First-principles data

## tetragonal CaPd2Si2 in I4/mmm, #139
r²SCAN results
density ρ: 5.91 g/cm³
energy relative to competing phases: -47 meV/atom
crystal binding energy relative to isolated atoms: 4.74 eV atom⁻¹
electronic DOS g(EF): 0.51 per eV per atom

## cubic SmAu2In in Fm-3m, #225
PBE results
bulk modulus B: 86 GPa

## tetragonal ordered KMnAs0.5P0.5 in P4mm, #99
r²SCAN results
remark: or more
maximum eigenvalue of the hole effective-mass tensor: 50 m_e

## rhombohedral BaMo6S8 in R-3, #148, wavelength: 555, thickness: 200
r²SCAN results
remark: only rough, in a semimetal
intermediate principal plasma energy normalized to the largest: 0.78

## tetragonal ordered CuAl0.5In0.5Te2 in I-4, #82
PET-OMAD-S (machine-learned potential) results
bulk modulus B: 52 GPa

## KB6 in Pm-3m
r²SCAN results
r2SCAN resistivity of a square wire of width 8 nm at 300 K: 28.0 μΩ-cm

## monoclinic CsBiO2 in C2/c, #15
r2SCAN+rVV10 results
calculated direct gap Eg^dir: 2.65 eV

## rhombohedral Y3SeI2 in R-3m, #166
r2SCAN+rVV10 results
width of the spectral range with hyperbolic behavior: 0.00 eV
C* value in CIELAB colour space: 13
L*: 83
a* (+ red, − green): -6
CIELAB yellow-blue coordinate b*: 11
minimum plasma energy over polarizations: 3.64 eV

## K2NiF4-type CaNdAlO4 in I4mm, #107
PBEsol, at 300 K with vibrations results
PBEsol volume at 300 K including vibrational effects: 11.80 Å3/atom

## B2 PdCu in Pm-3m
r²SCAN results
remark: without LO-TO splitting
highest phonon wavenumber at q = 0 (without LO–TO splitting): 213 cm-1

## hcp Al in P63/mmc
PBEsol results
basal-plane ρe-ph at 300 K: 2.821 μΩ-cm
phonon resistivity ρph parallel to c at T = 300 K: 2.433 μΩ-cm
total EPC strength λ: 0.475
mean free path of electrons at 300 K: 18.49 nm
experimental value: Al (Fm-3m): resistivity 2.8 μΩ cm (bulk), electron–phonon coupling constant 0.39 (crystalline state); Al (fcc, Fm-3m): resistivity 2.82 μΩ cm (293 K)

## La2AuP2O in C2/m
r2SCAN+rVV10 results
density ρ: 7.32 g/cm³
energy relative to competing phases: -63 meV/atom
crystal binding energy relative to isolated atoms: 5.67 eV atom⁻¹
electronic DOS g(EF): 0.03 per eV per atom